First-principles data

Calculations on Au10CaBa in Pmmm, no. 47 with DFT (r2SCAN) yield an interband part of Im ε(ω) at a photon energy of 0.5 eV of 75, an interband part of Im ε(ω) at a photon energy of 0.75 eV of 23, an interband part of Im ε(ω) at a photon energy of 1 eV of 14, an interband part of Im ε(ω) at a photon energy of 1.25 eV of 9.9, an interband part of Im ε(ω) at a photon energy of 1.5 eV of 8.9 and an interband part of Im ε(ω) at a photon energy of 2 eV of 12. With DFT (r2SCAN), we obtain for AlPdSm in Pnma, no. 62 an interband part of Im ε(ω) at a photon energy of 3 eV of 9.6 and an interband part of Im ε(ω) at a photon energy of 5 eV of 8.0. With DFT (r2SCAN), we obtain for GaAu2Ag2 in Cmcm, no. 63 an interband part of Im ε(ω) at a photon energy of 3 eV of 6.8 and an interband part of Im ε(ω) at a photon energy of 5 eV of 4.3. With DFT (r2SCAN), we obtain for Pd3Ca2Si2 in C2/m, no. 12 an interband part of Im ε(ω) at a photon energy of 0.5 eV of 34, an interband part of Im ε(ω) at a photon energy of 0.75 eV of 47, an interband part of Im ε(ω) at a photon energy of 1 eV of 38, an interband part of Im ε(ω) at a photon energy of 1.25 eV of 28, an interband part of Im ε(ω) at a photon energy of 1.5 eV of 21 and an interband part of Im ε(ω) at a photon energy of 2 eV of 10. With r2SCAN+rVV10, we obtain for BiSnAu2 in R3m, no. 160 an interband part of Im ε(ω) at a photon energy of 3 eV of 8.4 and an interband part of Im ε(ω) at a photon energy of 5 eV of 4.5. Calculations on AgSb3 in R-3m, no. 166 with r2SCAN+rVV10 yield an interband part of Im ε(ω) at a photon energy of 3 eV of 6.9 and an interband part of Im ε(ω) at a photon energy of 5 eV of 2.7. Calculations on Rh9Ir2Pd in P4/mmm with DFT (r2SCAN) yield an interband part of Im ε(ω) at a photon energy of 3 eV of 16 and an interband part of Im ε(ω) at a photon energy of 5 eV of 4.0. With DFT (r2SCAN), we obtain for Sc2CuSi in Amm2 an interband part of Im ε(ω) at a photon energy of 0.5 eV of 41, an interband part of Im ε(ω) at a photon energy of 0.75 eV of 38, an interband part of Im ε(ω) at a photon energy of 1 eV of 30, an interband part of Im ε(ω) at a photon energy of 1.25 eV of 25, an interband part of Im ε(ω) at a photon energy of 1.5 eV of 24 and an interband part of Im ε(ω) at a photon energy of 2 eV of 18. Calculations on Zr4BTe4 in C2/m, no. 12 with DFT (r2SCAN) yield an interband part of Im ε(ω) at a photon energy of 3 eV of 11 and an interband part of Im ε(ω) at a photon energy of 5 eV of 10. With DFT (r2SCAN), we obtain for Mn2Ge in P-62m an interband part of Im ε(ω) at a photon energy of 3 eV of 12 and an interband part of Im ε(ω) at a photon energy of 5 eV of 9.2.